{"compound": "Nb2VRu3", "space_group": "Pmma, orthorhombic", "method": "r2SCAN", "ε2 at 3 eV excluding the intraband (Drude) term": 30, "ε2 at 5 eV excluding the intraband (Drude) term": 14}
{"compound": "AgAuTe2", "space_group": "Immm, orthorhombic", "method": "r²SCAN+rVV10", "ε2 at 3 eV excluding the intraband (Drude) term": 9.4, "ε2 at 5 eV excluding the intraband (Drude) term": 8.0}